compound	space group	functional	remark	magnetic moment [μB per formula unit]
Sm2CuFeO6	P2_1/c, monoclinic	DFT-HSE06	4f moments left out	3.0
Tl2Ti4O9	C2/m, monoclinic	DFT-r2SCAN	-	0.00
Ni5Al	P4/mmm, tetragonal	PBEsol+SOC	another spin order may be lower	1.50
Sr2RuTaO6	P4/mmm, tetragonal	DFT-PBE	-	1.08
Rb2Sn2S3	I213	r2SCAN+rVV10	-	0.00
LuTl2	Cmmm, orthorhombic	DFT-r2SCAN	-	0.00
TiNiAl2	I4/mmm, tetragonal	DFT-PBE	another spin order may be lower	1.06
Li2Mn(OH)6	P31c, trigonal	r2SCAN+rVV10	the magnetic order is undecided	0.00
Ba2HfSnO6	Fm-3m	DFT-HSE06	-	0.00
Ni2Cu	C2/c, monoclinic	DFT-PBEsol	another spin order may be lower	0.90
Eu3SnZnTe5	R3m, rhombohedral	HISS	another spin order may be lower	21.0
Sr4V6O13	I-43m, cubic	PBE+U	another spin order may be lower	12.01
Hf26N35	C2/m	DFT-r2SCAN	the magnetic order is undecided	0.82
Co4Ni3Pd	P-6m2, hexagonal	DFT-PBEsol	another spin order may be lower	9.00
BiScO3	Pna21	DFT-r2SCAN	-	0.00
Pd2GaSb	Pmn2_1, orthorhombic	DFT (LDA)	-	0.00